DFT results

PtRh₂Ta (P4/mmm)
functional: r2SCAN meta-GGA
bare Drude plasma energy: 4.71 eV
lowest principal unscreened plasma frequency: 4.55 eV
solar absorptance at zero transmittance: 41 %
VLT (10 nm film): 10 %
width of the energy range where the principal components of Re ε differ in sign: 0.00 eV
average interband dielectric loss factor ε″ over the 800–2500 nm band: 29

MoOCl₄ (I4)
functional: DD-RSH-CAM
computed VBM–CBM gap: 2.8 eV

LaCu2AlSi (P4/nmm)
functional: r2SCAN meta-GGA
average interband dielectric loss factor ε″ over the 800–2500 nm band: 25

Ga₂IrSc₆ (Immm)
functional: r2SCAN meta-GGA
magnetic moment: 0.0 μB/atom

Mo₂YF₁₁ (Ibam)
functional: r2SCAN+U
magnetic moment: 0.0 μB/atom

Rh₅NiMn₂B₂ (P4/mbm)
functional: r2SCAN meta-GGA
average atomic basin volume of manganese from Bader analysis: 10.7 Å³
average atomic basin volume of nickel from Bader analysis: 10.8 Å³
average atomic basin volume of rhodium from Bader analysis: 15.4 Å³
average atomic basin volume of boron from Bader analysis: 6.6 Å³

petedunnite (ZnCaSi₂O₆), Si_{Zn} defect
functional: HSE06 hybrid DFT
remark: further charges may be stable
E(+2/0) - E_VBM: 5.03 eV
E_CBM - E(+2/0): 1.14 eV

KSnF5 (C2/c)
functional: r2SCAN meta-GGA
per-atom electron population of the occupied F(2p) states: 5.6
DOS-weighted average of E − E_VBM over occupied F 2p states: -1.27 eV